First-principles data

Task: estimate the r²SCANh result for ScIn3S6 [R3].
Answer: unit-cell volume (hexagonal axes) 656.7 Å³ and number of atoms in the cell 30

Q: What does vdW-DF-C09 give for RhCu3 [P-6m2]?
A: The unit-cell volume is 48.63 Å³ and the number of atoms in the cell is 4.

Task: estimate the r²SCAN result for TiNb15 [Pm-3m].
Answer: unit-cell volume (Z = 1) 287.3 Å³

Task: estimate the DFT-LDA result for CsAg2CdF5 [Immm].
Answer: unit-cell volume 290.2 Å³, number of atoms in the cell 18 and volume per atom 16.12 Å³

Task: estimate the PET-OMat-S (machine-learned potential) result for Ir4Mg3In5 [P-43m].
Answer: unit-cell volume (12 atoms) 256.6 Å³ and volume per atom 21.38 Å³

Q: What does r²SCAN give for La3Al2Si2 [Immm]?
A: The unit-cell volume (14 atoms) is 361.3 Å³.

Task: estimate the PET-MAD-S 1.6 (machine-learned potential) result for CdPb2SnTe3S [Pm].
Answer: unit-cell volume 249.6 Å³ and number of atoms in the cell 8

Q: What does MACE-MPA-0 (machine-learned potential) give for NaLaZr2O6 [Fm-3m]?
A: The unit-cell volume is 574.2 Å³, the number of atoms in the cell is 40 and the volume per atom is 14.36 Å³.

Task: estimate the GGA-PBEsol result for ZrSiC2 [P6_3mc].
Answer: unit-cell volume (8 atoms) 104.8 Å³

Task: estimate the r²SCAN result for Pt2TiO6 [Pbcn].
Answer: unit-cell volume (36 atoms) 381.6 Å³

Task: estimate the GGA-PBE result for Pb2HfTiO6 [Pmm2].
Answer: unit-cell volume (10 atoms) 138.6 Å³ and volume per atom 13.86 Å³

Task: estimate the r²SCAN+SOC result for Mg2RhAl3 [R-3m].
Answer: unit-cell volume (hexagonal axes, Z = 3) 299.7 Å³